* InWO$_{4}$ (Cmmm): r2SCAN+rVV10 volume of the unit cell 143.9 Å³, number of formula units Z 2, volume per atom 11.99 Å³
* CsLi$_{17}$Nb$_{18}$O$_{36}$ (P-3): PBEsol unit cell volume 728.6 Å³, number of formula units Z 1, volume per atom 10.12 Å³
* CuMnSb (I-4m2): PBE unit cell volume (Z = 2) 113.0 Å³
* rubidium triborate (RbB$_{3}$O$_{5}$) (P2$_{1}$2$_{1}$2$_{1}$): r2SCAN unit cell volume 449.6 Å³, number of formula units Z 4
* EuZn$_{2}$ (Imma): r2SCAN cell volume 258.8 Å³, number of atoms in the cell 12
* 1T-NiTe2 (P-3m1): r2SCAN0 volume of the unit cell (3 atoms) 70.98 Å³, volume per atom 23.66 Å³
* BaAg2As2 (I4/mmm): SevenNet-0 (machine-learned potential) unit-cell volume (10 atoms) 240.0 Å³
* cesium manganate (Cs$_{2}$MnO$_{4}$) (Pnma): r2SCAN+U volume of the conventional unit cell 591.6 Å³, number of atoms in the cell 28, volume per atom 21.13 Å³
* SrCaPtAl (R3m): PBEsol volume of the conventional unit cell (hexagonal axes, Z = 3) 366.8 Å³, volume per atom 30.56 Å³
* AlMoCo$_{6}$ (P-6m2): EAM (force field) conventional cell volume (8 atoms) 98.18 Å³
* PtGa4 (P4/mmm): r2SCAN volume of the conventional unit cell (5 atoms) 95.55 Å³
* Gd$_{3}$SnO (Pnma): r2SCAN volume of the conventional unit cell (Z = 4) 460.8 Å³
* magnesium tungstate (MgWO$_{4}$) (P6$_{3}$mc): PBE unit cell volume (12 atoms) 321.4 Å³
* BaNiRuGe$_{2}$ (I-4m2): r2SCAN conventional cell volume (Z = 2) 208.0 Å³
* CsErSe2 (R-3m): r2SCAN+rVV10 unit-cell volume (hexagonal axes, 12 atoms) 375.7 Å³
* monoclinic Ir2CuB2 (C2, No. 5): r2SCAN unit cell volume (Z = 4) 275.4 Å³